Crystal & Space group & Case & Method & Remark & Result \\
\hline
rhombohedral InS$_{6}$ScY$_{2}$ & R3 & - & r2SCAN & - & B/G 2.91; longitudinal sound velocity 5.49 km/s; transverse speed of sound 2.67 km/s; average speed of sound 3.00 km/s; Debye characteristic temperature 312 K; minimum lattice thermal conductivity 0.73 W/(m K) \\
monoclinic barium cuprate & C2/m & - & r²SCAN+U & - & calculated energy gap 0.56 eV \\
K4Ge9O20 & I41/a & - & r2SCAN & - & cell volume per atom 14.2 Å³ per atom \\
rhombohedral CrF$_{6}$Hg$_{3}$O$_{2}$ & R$\bar{3}$m & - & r²SCAN+U+rVV10 & - & convex hull distance ΔE$_{hull}$ 11 meV/atom; calculated density 8.00 g/cm³; spin-orbit-corrected formation energy per atom -1.748 eV atom⁻¹ \\
NaBaScCl6 & P-31c & - & r²SCAN+rVV10 & - & electron band mass 19.00 m0 \\
orthorhombic CsCuNpTe$_{3}$ & Cmcm & - & r²SCAN+rVV10 & - & Cu NQCC (absolute value) 1.99 MHz; highest ν$_{NQR}$(Cu) 0.996 MHz \\
HfRh2AsP & P3m1 & 1 + 1 superlattice & PET-OMat-S (machine-learned potential) & - & Debye temperature derived from elastic moduli 302.1 K \\
rhombohedral Pb$_{2}$Rh$_{3}$S$_{2}$ & R$\bar{3}$m & - & r2SCAN & metallic, and in good metals electrons carry most of the heat & B/G 2.11; longitudinal sound velocity 3.98 km/s; transverse speed of sound 2.15 km/s; average speed of sound 2.40 km/s; Debye characteristic temperature 267 K; minimum lattice thermal conductivity 0.65 W/(m K) \\
trigonal Fe$_{4}$MnZn & P$\bar{3}$m1 & - & r2SCAN & metallic, and in good metals electrons carry most of the heat & B/G 2.46; longitudinal sound velocity 5.10 km/s; transverse speed of sound 2.62 km/s; average speed of sound 2.93 km/s; Debye characteristic temperature 378 K; minimum lattice thermal conductivity 1.1 W/(m K) \\
monoclinic C$_{16}$H$_{16}$BrNO$_{4}$ & Cc & - & r²SCAN+rVV10 & - & convex hull distance ΔE$_{hull}$ 267 meV/atom; atomization energy per atom 4.89 eV atom⁻¹; calculated density 1.59 g/cm³ \\
orthorhombic La$_{4}$O$_{4}$Se$_{3}$ & Amm2 & holes in the valence band & r²SCAN + SOC & - & thermopower at 900 K for a doping level of 1e+18 cm⁻³ 746 μV K⁻¹; thermopower at 900 K for a doping level of 1e+19 cm⁻³ 548 μV K⁻¹; thermopower at 900 K for a doping level of 1e+20 cm⁻³ 349 μV K⁻¹; thermopower at 900 K for a doping level of 1e+21 cm⁻³ 146 μV K⁻¹ \\
NaCl-type ytterbium(II) selenide & - & - & revPBE & - & stiffness matrix element C33 114 GPa; stiffness matrix element C44 27.5 GPa; stiffness matrix element C66 27.5 GPa \\